First-principles data

compound, space group, method, density of states at the Fermi level [per eV per atom]
Nb2MoSn, "P4_2/mmc, no. 131", r2SCAN, 0.46
SrZr3N4, "P6_3/mmc, no. 194", r2SCAN, 0.21
TiTa2Pd, "P4mm, no. 99", r2SCAN, 0.77
Ba2RhTiO6, Fm-3m, r2SCAN, 0.35
Mg6Au10Zn, "P-31m, no. 162", r2SCAN, 0.33
Pd3Pt3Ga2, "Pmmm, no. 47", r2SCAN, 0.87
CaBiAuSe3, "P2_1/m, no. 11", r2SCAN+rVV10, 0.061
V2PtN, Cmcm, r2SCAN, 0.68
MgHfAgAu, "F-43m, no. 216", r2SCAN, 0.43
Ni4Zn3In, R-3m, r2SCAN, 0.59
Sr2ZnSi2, "C2/m, no. 12", r2SCAN, 0.29
Hf2TiIn3, "Cmmm, no. 65", r2SCAN, 0.51
Hf2Ti4In3N3, "C2/c, no. 15", r2SCAN, 0.47
Zr2Ni6Zn, "C2/m, no. 12", r2SCAN, 0.61
LaGeF, "Cmcm, no. 63", r2SCAN, 0.20
Ta3Mo5, "P2/m, no. 10", r2SCAN, 0.49
CaSc3Se4, "Cmmm, no. 65", r2SCAN, 0.59
Ca3Rh2H, C2/c, r2SCAN, 0.22
Sc3ZnN, "Cmmm, no. 65", r2SCAN, 0.37
CeRh3B2, "P6/mmm, no. 191", r2SCAN, 0.50
ScHfFe2, Fm-3m, r2SCAN, 1.15
NbTe3, "P2_1/m, no. 11", r2SCAN+rVV10, 0.22
NiRuIr4, Pmmm, r2SCAN, 0.98
Y2PdPt2, "P4/mbm, no. 127", r2SCAN, 0.42
Sr2CuZrS5, Cmc21, r2SCAN, 0.35
La2Mg4IrPt, "Amm2, no. 38", r2SCAN, 0.58
BaNi3Sn2, "P6_3/mmc, no. 194", r2SCAN, 0.62
Nb2Ni2In, "P4/mbm, no. 127", r2SCAN, 0.68
ScCuSi, "P6_3mc, no. 186", r2SCAN, 0.12
La2AlGe3, Pmm2, r2SCAN, 0.55
Sc4NiC2, "Cmcm, no. 63", r2SCAN, 0.55
NiRhAl2, "Pmma, no. 51", r2SCAN, 0.42